Formula, Symmetry, Method, Remark, Result
Cd4HgSSe4, Imm2, GGA-PBEsol, -, cell volume (20 atoms) 550.9 Å³; volume per atom 27.54 Å³
Cu2Ga2Se3S, C2, HISS, -, cell volume 335.9 Å³; number of formula units Z 2; volume per atom 20.99 Å³
maricite NaNiPO4, Pnma, r2SCAN+U, -, cell volume 293.7 Å³; number of atoms in the cell 28; volume per atom 10.49 Å³
Ti2BiSbAs2, No. 8, LDA, -, cell volume (Z = 2) 227.3 Å³
(ClO2)OsF6, No. 59, r2SCAN+rVV10, -, cell volume (20 atoms) 283.4 Å³
WTa2Co, No. 166, GGA-PBEsol, -, cell volume (hexagonal axes) 186.7 Å³; number of formula units Z 3
TiIrRhPt, No. 47, PET-OMAD-S (machine-learned potential), -, cell volume 56.38 Å³; number of formula units Z 1
ordered MgSn2Se2.5Te0.5, No. 156, GGA-PBEsol, -, cell volume (12 atoms) 304.8 Å³
Rb2TeO2F4, No. 87, GGA-PBEsol, -, cell volume (Z = 2) 349.1 Å³; volume per atom 19.39 Å³
TaTiMo10, No. 2, EAM (force field), -, cell volume (12 atoms) 191.1 Å³
Ba2CdS3, No. 62, GGA-PBEsol, -, cell volume (Z = 4) 650.5 Å³
ScHfRhZn, No. 99, AM05, -, cell volume 68.51 Å³; number of formula units Z 1
SrTiO3, P4mm, MACE-MPA-0 (machine-learned potential), -, cell volume (Z = 1) 61.83 Å³
AuCNS, No. 15, GGA-PBEsol, -, cell volume 609.3 Å³; number of formula units Z 8; volume per atom 19.04 Å³
EuNi2As2, No. 139, r²SCAN, -, cell volume 168.2 Å³; number of atoms in the cell 10; volume per atom 16.82 Å³
Tl2YP2S7, No. 15, r2SCAN+rVV10, -, cell volume (Z = 8) 2379 Å³
Cd2HgTe3, No. 6, PBEsol+D3, -, cell volume 402.5 Å³; number of formula units Z 2
BiCl3, P-3, PBE+D3(BJ), -, cell volume 806.2 Å³; number of atoms in the cell 24; volume per atom 33.59 Å³
CrTiCAs, No. 160, PW91, -, cell volume (hexagonal axes) 151.6 Å³; number of atoms in the cell 12; volume per atom 12.63 Å³
MgO, No. 225, PET-OMAD-S (machine-learned potential), -, cell volume 75.07 Å³; number of formula units Z 4
Ca3Zn2O5, No. 156, r²SCAN, -, cell volume 1041 Å³; number of formula units Z 8
TiIrPt2, No. 123, PET-MAD-S 1.6 (machine-learned potential), -, cell volume (Z = 1) 58.85 Å³; volume per atom 14.71 Å³
CoIn2SiO6, No. 146, GGA-PBEsol, -, cell volume (hexagonal axes) 314.5 Å³; number of atoms in the cell 30
TaS3, No. 11, r2SCAN+rVV10, -, cell volume (16 atoms) 299.8 Å³
BaRu2Ge2, I4/mmm, r²SCAN, -, cell volume 213.0 Å³; number of atoms in the cell 10; volume per atom 21.30 Å³
cubic perovskite CsCdBr3, -, GGA-PBEsol, -, cell volume (5 atoms) 164.2 Å³
Re4CoNiSn6, No. 71, r²SCAN, -, cell volume (24 atoms) 462.7 Å³
Sn2TiSe4Te2, No. 12, rVV10, doubtful: it relaxed to a cell whose proportions differ from the given one's by over 8%, cell volume 517.8 Å³; number of formula units Z 2; volume per atom 28.77 Å³
YSc4N5, No. 139, GGA-PBEsol, -, cell volume (20 atoms) 236.7 Å³; volume per atom 11.84 Å³
Al2SbAs, I-42d, r²SCAN, -, cell volume (16 atoms) 415.5 Å³
KLuBr4, No. 13, r²SCAN, -, cell volume (12 atoms) 440.5 Å³
Ga2Si2O7, C2/m, TPSS, -, cell volume (Z = 2) 232.1 Å³; volume per atom 10.55 Å³